Crystal  Symmetry  Functional  Elastic constant C11 [GPa]  Elastic constant C12 [GPa]  Elastic constant C13 [GPa]  Elastic constant C33 [GPa]  Elastic constant C44 [GPa]  Elastic constant C14 [GPa]
EuIr2P2  P3221  DFT-r2SCAN  204  125  107  265  69.3  10.0